Lu2CCl2 (R-3m), +2% uniaxial strain along [1-100] / revPBE0 / calculated electronic band gap: 2.46 eV
Mn2CaN3 (P2/c, no. 13) / r2SCAN / compression modulus: 128 GPa